DFT results

compound & method & remark & smallest eigenvalue of the κ$_{lat}$ tensor (r2SCAN+U, T = 300 K) [W/mK] \\
\hline
pseudobrookite ferric titanate & Boltzmann equation in r²SCAN+U & without scattering by spins & 8.12 \\